First-principles data

Calculations on tetragonal CaPdGa₂Al₄ (space group P4/mmm, No. 123) with DFT (r2SCAN) yield a unscreened plasma energy of free electrons of 5.36 eV, a least unscreened plasma energy over polarisations of 4.75 eV, a lowest plasmon of 14.61 eV, a sunlight absorbed by an opaque piece of 42 %, a daylight through a 10 nm film of 26 % and a width of hyperbolic range of 0.00 eV.

With SevenNet-l3i5 (machine-learned potential), we obtain for indium(II) telluride-II (+3% shear, axes [001] and [110]) (remark: without LO-TO splitting) a highest zone-center phonon frequency of 89 cm⁻¹.

Calculations on CsCdIn3 (space group I4mm) with Meep, on r2SCAN+rVV10 yield a wire grid's extinction ratio at 193 nm of -0.6 dB and a wire grid's transmittance at 193 nm of 16 %.

With DFT (r2SCAN), we obtain for BeSiN2 (space group P41212) a shear modulus of 158 GPa and a Young's modulus of 385 GPa.

Calculations on trigonal Co₂Ga₂Sn(101̄0) (space group P3̄m1, No. 164) (top layer half a layer of Sn, then CoGa) with DFT (r2SCAN) yield a work function of 4.44 eV.

Calculations on monoclinic SrCaSn₂S₄ (space group P2/m, No. 10) with r2SCAN+rVV10 yield an electron mass (along a) of 0.25 m_e, an electron mass (along b) of 0.26 m_e and an electron mass (normal to the ab plane) of 0.89 m_e.

With r2SCAN+U, we obtain for wolframite-type ferric niobate (calculated at 600 K) a frequency below which heat is carried in 100 nm grains (50%) of 105 cm-1 and a frequency below which heat is carried in 100 nm grains (90%) of 337 cm-1.

Calculations on Ruddlesden-Popper Ba₃Zr₂S₇ (space group P4₂/mnm, No. 136) with HSEsol yield a formation energy of -2.13 eV per atom.

With r2SCAN+rVV10, we obtain for rhombohedral Hg₃Al₂Se₆ (space group R3, No. 146) an energy above hull of 50 meV/atom, a cohesive energy of 2.92 eV/atom, a density of 6.28 g/cm³ and a formation energy with spin-orbit coupling of -0.566 eV/atom.

With r2SCAN with spin–orbit coupling, we obtain for holes in tetragonal silver tantalate a Seebeck coefficient at 900 K (doping 1e+18 per cm³) of 839 μV/K, a Seebeck coefficient at 900 K (doping 1e+19 per cm³) of 641 μV/K, a Seebeck coefficient at 900 K (doping 1e+20 per cm³) of 445 μV/K and a Seebeck coefficient at 900 K (doping 1e+21 per cm³) of 259 μV/K.

Calculations on monoclinic Rb₄RuO₄ (space group C2/m, No. 12) (+2.25% shear, axes [100] and [010]) with SCAN+rVV10 yield a largest spin moment on one atom of 1.326 μB.

Calculations on LuSnSbO6 (space group P312) with r2SCAN+D3(BJ) yield a mean electron effective mass of 0.34 electron masses.

Calculations on Y5Ge3 on α-Ga2O3(0001) with r2SCAN with HSE06 band edges (remark: this method failed its lab check) yield an electron barrier of 0.05 eV and a hole barrier of 4.58 eV.

With DFT (r2SCAN), we obtain for orthorhombic ScMg₅ (space group Cmmm, No. 65) a nearest neighbours (Mg–Mg) of 3.05 Å and a nearest neighbours (Sc–Mg) of 3.11 Å.

Calculations on trigonal Lu₂CN₂O₂ (space group P3̄m1, No. 164) with DFT (PBEsol) yield a volume of 13.0 Å³ per atom.

Calculations on orthorhombic MgTlSb (space group Pnma, No. 62) with r2SCAN+rVV10 yield an elastic constant (C11) of 53.1 GPa, an elastic constant (C12) of 23.0 GPa, an elastic constant (C13) of 27.5 GPa, an elastic constant (C22) of 65.7 GPa, an elastic constant (C23) of 31.8 GPa and an elastic constant (C33) of 55.4 GPa.

With r2SCAN+rVV10 with HSE06 band edges, we obtain for a magnesium atom occupying an indium lattice site in tetragonal In₂Se₂S (space group I4₁md, No. 109) (remark: further charges may be stable) an emission width at 300 K (electron capture at charge 0) of 0.50 eV.

Calculations on Sr2Pt3CuSb4 (space group P-4m2) with DFT (r2SCAN) yield an interband ε2 (0.5 eV) of 53, an interband ε2 (0.75 eV) of 38, an interband ε2 (1 eV) of 25, an interband ε2 (1.25 eV) of 22, an interband ε2 (1.5 eV) of 16 and an interband ε2 (2 eV) of 8.1.

With r2SCAN+rVV10, we obtain for monoclinic Ba₂CuBr₆ (space group P2₁/c, No. 14) a volume of 31.4 Å³ per atom.

With PBEsol+DMFT, we obtain for orthorhombic MgYCo₂Cu₂ (space group Imm2, No. 44) a largest lasting moment of a d shell in the paramagnet of 0.578 μB, a largest instantaneous moment of a d shell of 1.500 μB and a mass enhancement of the quasiparticles of 1.984.

With DFT (PBEsol), we obtain for SiAs (space group I4mm) (remark: without LO-TO splitting) a highest zone-center phonon frequency of 329 cm⁻¹.

Calculations on rhombohedral Y₃ScO₆ (space group R3̄, No. 148) (calculated at 600 K) with DFT (r2SCAN) yield a lattice thermal conductivity (a) of 6.2 W/(m K), a lattice thermal conductivity (b) of 6.2 W/(m K) and a lattice thermal conductivity (c) of 5.5 W/(m K).

With r2SCAN with HSE06 band edges, we obtain for a magnesium atom occupying an aluminum lattice site in monoclinic Al₄GeO₈ (space group C2/m, No. 12) (4i site at (0.24, 0, 0.64), under the growth conditions most favorable for the defect) (remark: further charges may be stable) a formation energy with Fermi level in mid gap of 0.32 eV.

Calculations on NaAgPdF6 (space group P-31c) with DFT (r2SCAN) yield a theoretical least direct gap of 1.21 eV.

Calculations on tetragonal Sc₃Ni₂Zn (space group P4/mmm, No. 123) (biaxially strained by -2.4% in the (100) plane) with DFT (PBEsol) (remark: without LO-TO splitting) yield a highest zone-center phonon frequency of 285 cm⁻¹.

Calculations on tetragonal Ta₅MoPt₂ (space group P4̄m2, No. 115) with EAM (force field) yield a transverse speed of sound in a polycrystal of 1.943 km/s and an elastic Debye temperature of 250.0 K.

With r2SCAN+SOC, we obtain for Sc4CS2 (space group Cmmm) (on the lattice of Y4CS2) a density of states within about 0.2 eV of the Fermi level of 0.765 states/eV per atom.

With r2SCAN with the coupling to phonons, we obtain for orthorhombic Ti₂AlGe₃ (space group Amm2, No. 38) a Sommerfeld coefficient γ in r2SCAN, with any correction for spin-orbit coupling of 5.01 mJ/(mol K²).

Calculations on tetragonal Sc₅RuIr₄ (space group P4/mmm, No. 123) with DFT (r2SCAN) yield a width of hyperbolic range of 0.00 eV and a mean interband ε2 from 800 to 2500 nm of 53.

With r2SCAN+U+rVV10, we obtain for MnMo2Cl10 (space group P-1) a theoretical band gap of 0.16 eV.

Calculations on tetragonal Zr₂RuPtSb₂ (space group I4̄2d, No. 122) (calculated at 600 K) with DFT (r2SCAN) yield a lattice thermal conductivity (a) of 5.7 W/(m K), a lattice thermal conductivity (b) of 5.7 W/(m K) and a lattice thermal conductivity (c) of 5.2 W/(m K).

With r2SCAN+rVV10, we obtain for rhombohedral TaSe(0001) (space group R3̄m, No. 166) (top layer Se, then Ta) a work function of 4.96 eV.